Simulation summary

| Crystal | Space group | Method | Result |
|---|---|---|---|
| SrCdP4O12 | P21/c | r2SCAN | electrons per atom (filled shells, Cd 4d) 10; band centre from the valence band top (filled shells, Cd 4d) -5.36 eV; electrons per atom (filled shells, P 3p) 1.1; band centre from the valence band top (filled shells, P 3p) -5.52 eV; electrons per atom (filled shells, O 2p) 5.1; band centre from the valence band top (filled shells, O 2p) -2.67 eV |
| Eu2I3Br | P3m1 | r2SCAN+rVV10 | electrons per atom (filled shells, Eu 5d) 1.2; electrons per atom (filled shells, Eu 4f) 7.0; band centre from the valence band top (filled shells, Eu 4f) -0.18 eV; electrons per atom (filled shells, I 5p) 5.3; band centre from the valence band top (filled shells, I 5p) -3.80 eV; electrons per atom (filled shells, Br 4p) 5.4 |
| Tl3Pb2UTe6 | C2/m | r2SCAN+rVV10 | electrons per atom (filled shells, U 6d) 2.7; electrons per atom (filled shells, U 5f) 2.9; band centre from the valence band top (filled shells, U 5f) -0.73 eV; electrons per atom (filled shells, Te 5s) 1.7; band centre from the valence band top (filled shells, Te 5s) -10.43 eV; electrons per atom (filled shells, Te 5p) 4.3 |
| orthorhombic Sc3La | No. 44 | r2SCAN | electrons per atom (filled shells, La 5d) 2.9; band centre from the Fermi level (filled shells, La 5d) -1.16 eV; electrons per atom (filled shells, La 4f) 0.1; band centre from the Fermi level (filled shells, La 4f) -0.52 eV; electrons per atom (filled shells, Sc 3d) 1.7; band centre from the Fermi level (filled shells, Sc 3d) -0.79 eV |
| trigonal InPd3Mg2 | No. 164 | r2SCAN | electrons per atom (filled shells, Pd 4d) 9.5; band centre from the Fermi level (filled shells, Pd 4d) -3.22 eV; electrons per atom (filled shells, In 5s) 1.2; band centre from the Fermi level (filled shells, In 5s) -6.42 eV; electrons per atom (filled shells, In 5p) 2.6; band centre from the Fermi level (filled shells, In 5p) -3.27 eV |
| blue gold (In2Au) | - | r2SCAN | electrons per atom (filled shells, Au 5d) 9.5; band centre from the Fermi level (filled shells, Au 5d) -5.37 eV; electrons per atom (filled shells, In 5s) 1.2; band centre from the Fermi level (filled shells, In 5s) -5.59 eV; electrons per atom (filled shells, In 5p) 2.0; band centre from the Fermi level (filled shells, In 5p) -3.61 eV |
| tetragonal CuAg2TeSe4 | No. 82 | r2SCAN+rVV10 | electrons per atom (filled shells, Ag 4d) 9.8; band centre from the Fermi level (filled shells, Ag 4d) -3.90 eV; electrons per atom (filled shells, Cu 3d) 9.7; band centre from the Fermi level (filled shells, Cu 3d) -2.47 eV; electrons per atom (filled shells, Te 5s) 1.9; band centre from the Fermi level (filled shells, Te 5s) -12.37 eV |
| rhombohedral Sn2Au2Mg2Ba | No. 166 | r2SCAN | electrons per atom (filled shells, Ba 5p) 6.0; band centre from the Fermi level (filled shells, Ba 5p) -14.15 eV; electrons per atom (filled shells, Au 5d) 9.7; band centre from the Fermi level (filled shells, Au 5d) -5.02 eV; electrons per atom (filled shells, Sn 5s) 1.7; band centre from the Fermi level (filled shells, Sn 5s) -7.53 eV |
| monoclinic C7H6CdN4S2 | No. 14 | r2SCAN+rVV10 | electrons per atom (filled shells, Cd 4d) 10; band centre from the valence band top (filled shells, Cd 4d) -6.87 eV; electrons per atom (filled shells, C 2p) 2.6; band centre from the valence band top (filled shells, C 2p) -4.93 eV; electrons per atom (filled shells, N 2p) 3.7; band centre from the valence band top (filled shells, N 2p) -3.85 eV |
| monoclinic VNi2TeSe2 | No. 11 | r2SCAN+rVV10 | electrons per atom (filled shells, Te 5p) 4.2; band centre from the Fermi level (filled shells, Te 5p) -3.44 eV; electrons per atom (filled shells, Se 4p) 4.5; band centre from the Fermi level (filled shells, Se 4p) -3.87 eV |
| BaZnOSe | P63mc | r2SCAN | electrons per atom (filled shells, Se 4p) 5.3; band centre from the valence band top (filled shells, Se 4p) -1.63 eV |
| PbLuCuSe2S | Cmcm | r2SCAN | electrons per atom (filled shells, Cu 3d) 9.7; band centre from the valence band top (filled shells, Cu 3d) -1.87 eV; electrons per atom (filled shells, Se 4p) 4.7; band centre from the valence band top (filled shells, Se 4p) -2.58 eV; electrons per atom (filled shells, S 3p) 4.8; band centre from the valence band top (filled shells, S 3p) -3.42 eV |
| Y2ScNi | Pnma | r2SCAN | electrons per atom (filled shells, Y 4d) 2.2; band centre from the Fermi level (filled shells, Y 4d) -1.38 eV; electrons per atom (filled shells, Sc 3d) 1.7; band centre from the Fermi level (filled shells, Sc 3d) -1.25 eV; electrons per atom (filled shells, Ni 3d) 8.8; band centre from the Fermi level (filled shells, Ni 3d) -2.18 eV |
| hexagonal RuHf6As2 | No. 189 | r2SCAN | electrons per atom (filled shells, As 4p) 3.7; band centre from the Fermi level (filled shells, As 4p) -4.15 eV |
| tetragonal Al2AuPd4Y | No. 139 | r2SCAN | electrons per atom (filled shells, Al 3p) 2.2; band centre from the Fermi level (filled shells, Al 3p) -4.21 eV |
| monoclinic V4Ti2C3P3 | No. 15 | r2SCAN | electrons per atom (filled shells, P 3p) 3.7; band centre from the Fermi level (filled shells, P 3p) -4.07 eV |
| monoclinic PaLa2Rb3Se6 | No. 12 | r2SCAN+rVV10 | electrons per atom (filled shells, Rb 4p) 6.0; band centre from the Fermi level (filled shells, Rb 4p) -12.72 eV; electrons per atom (filled shells, La 5d) 1.8; electrons per atom (filled shells, La 4f) 0.2; band centre from the Fermi level (filled shells, La 4f) -3.26 eV; electrons per atom (filled shells, Pa 6d) 2.2 |
| FrIn4Br5 | C2/m | r2SCAN+rVV10 | electrons per atom (filled shells, In 5s) 1.9; band centre from the valence band top (filled shells, In 5s) -2.86 eV; electrons per atom (filled shells, In 5p) 0.9; electrons per atom (filled shells, Br 4p) 5.4; band centre from the valence band top (filled shells, Br 4p) -2.78 eV |
| K4GdNp3O12 | C2/m | r2SCAN+U | electrons per atom (filled shells, K 3p) 6.0; band centre from the valence band top (filled shells, K 3p) -12.79 eV; electrons per atom (filled shells, Gd 5d) 1.1; band centre from the valence band top (filled shells, Gd 5d) -3.50 eV; electrons per atom (filled shells, Gd 4f) 7.1; band centre from the valence band top (filled shells, Gd 4f) -3.31 eV |
| cubic ThFr2I6 | No. 225 | r2SCAN+rVV10 | electrons per atom (filled shells, Th 6d) 2.3; electrons per atom (filled shells, Th 5f) 0.7; band centre from the valence band top (filled shells, Th 5f) -0.73 eV; electrons per atom (filled shells, I 5p) 5.4; band centre from the valence band top (filled shells, I 5p) -1.19 eV |
| orthorhombic In4Ba7Ge9 | No. 42 | r2SCAN | electrons per atom (filled shells, Ge 4s) 1.5; band centre from the Fermi level (filled shells, Ge 4s) -8.16 eV; electrons per atom (filled shells, Ge 4p) 3.3; band centre from the Fermi level (filled shells, Ge 4p) -2.28 eV |
| Ba3Rh2HfO9 | P-3m1 | r2SCAN | electrons per atom (filled shells, O 2p) 5.1; band centre from the Fermi level (filled shells, O 2p) -3.31 eV |
| hexagonal InZnBa | No. 187 | r2SCAN | electrons per atom (filled shells, Ba 5p) 6.0; band centre from the Fermi level (filled shells, Ba 5p) -13.88 eV; electrons per atom (filled shells, Zn 3d) 10; band centre from the Fermi level (filled shells, Zn 3d) -7.32 eV; electrons per atom (filled shells, In 5s) 1.6; band centre from the Fermi level (filled shells, In 5s) -5.21 eV |
| orthorhombic SnBa2CsS4 | No. 63 | r2SCAN+rVV10 | electrons per atom (filled shells, Cs 5p) 6.0; band centre from the Fermi level (filled shells, Cs 5p) -9.13 eV; electrons per atom (filled shells, Ba 5p) 6.0; band centre from the Fermi level (filled shells, Ba 5p) -13.29 eV; electrons per atom (filled shells, Sn 5s) 1.4; band centre from the Fermi level (filled shells, Sn 5s) -7.81 eV |
| triclinic C5H16Cl2O9P2Zn | No. 2 | r2SCAN+rVV10 | electrons per atom (filled shells, P 3p) 1.3; band centre from the valence band top (filled shells, P 3p) -5.36 eV; electrons per atom (filled shells, O 2p) 5.0; band centre from the valence band top (filled shells, O 2p) -3.09 eV; electrons per atom (filled shells, Cl 3p) 5.1; band centre from the valence band top (filled shells, Cl 3p) -2.23 eV |
| tetragonal GaPd2Mg2Sc5 | No. 127 | r2SCAN | electrons per atom (filled shells, Ga 4p) 2.8; band centre from the Fermi level (filled shells, Ga 4p) -2.03 eV |
| tetragonal GaNi7As2Te2 | No. 139 | r2SCAN | electrons per atom (filled shells, Ni 3d) 8.9; band centre from the Fermi level (filled shells, Ni 3d) -2.06 eV; electrons per atom (filled shells, Ga 4s) 1.3; band centre from the Fermi level (filled shells, Ga 4s) -7.60 eV; electrons per atom (filled shells, Ga 4p) 2.6; band centre from the Fermi level (filled shells, Ga 4p) -4.08 eV |
| Sr6CuAg2 | C2/m | r2SCAN | electrons per atom (filled shells, Cu 3d) 9.9; band centre from the Fermi level (filled shells, Cu 3d) -3.01 eV; electrons per atom (filled shells, Ag 4d) 9.9; band centre from the Fermi level (filled shells, Ag 4d) -5.00 eV |
| monoclinic GaPt6Ba2Sb | No. 12 | r2SCAN | electrons per atom (filled shells, Ba 5p) 6.0; band centre from the Fermi level (filled shells, Ba 5p) -13.34 eV; electrons per atom (filled shells, Pt 5d) 9.2; band centre from the Fermi level (filled shells, Pt 5d) -3.04 eV; electrons per atom (filled shells, Ga 4s) 1.3; band centre from the Fermi level (filled shells, Ga 4s) -7.17 eV |
| orthorhombic AgCo2Zr6 | No. 71 | r2SCAN | electrons per atom (filled shells, Zr 4d) 3.1; band centre from the Fermi level (filled shells, Zr 4d) -1.75 eV; electrons per atom (filled shells, Co 3d) 7.9; band centre from the Fermi level (filled shells, Co 3d) -2.09 eV; electrons per atom (filled shells, Ag 4d) 9.7; band centre from the Fermi level (filled shells, Ag 4d) -5.47 eV |
| K6Si2O7 | P21/c | r2SCAN | electrons per atom (filled shells, K 3p) 5.9; band centre from the valence band top (filled shells, K 3p) -12.26 eV; electrons per atom (filled shells, Si 3p) 0.9; band centre from the valence band top (filled shells, Si 3p) -3.18 eV; electrons per atom (filled shells, O 2p) 5.2; band centre from the valence band top (filled shells, O 2p) -1.68 eV |
| Na2TlFeF6 | R3 | r2SCAN+U | electrons per atom (filled shells, F 2p) 5.7; band centre from the valence band top (filled shells, F 2p) -2.69 eV |